{"formula": "magnesium platinum copper boride Mg₂Pt₄Cu₂B", "sg": "No. 139", "xc": "DFT (r2SCAN)", "position of the reflectivity dip [nm]": 630, "reflectivity at the dip [%]": 49}
{"formula": "RhIrZn₂ intermetallic", "sg": "No. 225", "xc": "DFT (r2SCAN)", "position of the reflectivity dip [nm]": 600, "reflectivity at the dip [%]": 43}
{"formula": "C54 TiGe2", "sg": "Fddd", "xc": "DFT (r2SCAN)", "position of the reflectivity dip [nm]": 580, "reflectivity at the dip [%]": 51}
{"formula": "lanthanum rhodium iridium nitride La₆Rh₂IrN", "sg": "No. 146", "xc": "DFT (r2SCAN)", "position of the reflectivity dip [nm]": 460, "reflectivity at the dip [%]": 44}
{"formula": "Ni2GaAl2", "sg": "P-3m1", "xc": "DFT (r2SCAN)", "position of the reflectivity dip [nm]": 420, "reflectivity at the dip [%]": 40}
{"formula": "silver copper selenide Ag₅CuSe₄", "sg": "No. 71", "xc": "DFT (r2SCAN)", "position of the reflectivity dip [nm]": 680, "reflectivity at the dip [%]": 20}
{"formula": "Ti10Sb7", "sg": "P-31m", "xc": "DFT (r2SCAN)", "position of the reflectivity dip [nm]": 400, "reflectivity at the dip [%]": 39}
{"formula": "scandium gold aluminum germanide Sc₃AuAl₃Ge₂", "sg": "No. 189", "xc": "DFT (r2SCAN)", "position of the reflectivity dip [nm]": 390, "reflectivity at the dip [%]": 45}
{"formula": "CaAu₂ intermetallic", "sg": "No. 74", "xc": "DFT (r2SCAN)", "position of the reflectivity dip [nm]": 740, "reflectivity at the dip [%]": 40}
{"formula": "Sr2RhIrSi2", "sg": "P-4m2", "xc": "r²SCAN+rVV10", "position of the reflectivity dip [nm]": 410, "reflectivity at the dip [%]": 28}
{"formula": "Sr3IrGe3", "sg": "Cmcm", "xc": "DFT (r2SCAN)", "position of the reflectivity dip [nm]": 420, "reflectivity at the dip [%]": 38}
{"formula": "Sc₆GeS₄", "sg": "No. 63", "xc": "DFT (r2SCAN)", "position of the reflectivity dip [nm]": 530, "reflectivity at the dip [%]": 34}
{"formula": "NbRu₃ intermetallic", "sg": "No. 139", "xc": "DFT (r2SCAN)", "position of the reflectivity dip [nm]": 400, "reflectivity at the dip [%]": 61}
{"formula": "Mg₅CuAg₆ intermetallic", "sg": "No. 71", "xc": "DFT (r2SCAN)", "position of the reflectivity dip [nm]": 570, "reflectivity at the dip [%]": 62}
{"formula": "Ti₂CuBi₃ intermetallic", "sg": "No. 115", "xc": "DFT (r2SCAN)", "position of the reflectivity dip [nm]": 420, "reflectivity at the dip [%]": 55}
{"formula": "Sc₈CO₃N₃", "sg": "No. 166", "xc": "DFT (r2SCAN)", "position of the reflectivity dip [nm]": 460, "reflectivity at the dip [%]": 15}